{"formula": "trigonal SrCdO2", "sg": "P3121", "xc": "PBEsol", "remark": "doubtful", "hole mass (harmonic mean over directions) [m_e]": 3.555}